scandium selenide (ScSe2) [C2/m, no. 12] was studied in r2SCAN, where its cell volume V (Z = 4) equals 293.6 Å³.

tetragonal YBa2Cu3O6 was studied in MACE-MPA-0 (machine-learned potential), where its unit cell volume (Z = 1) equals 185.0 Å³.